r2SCAN+rVV10, against HSE06's band edges predicts that a Na<sub>Cd</sub> center in monoclinic Be<sub>3</sub>Cd<sub>4</sub>S<sub>8</sub>Zn [C2] has a dopant acceptor level above the valence-band top of 0.41 eV and a defect's deepest level, from the nearer band edge of 0.41 eV.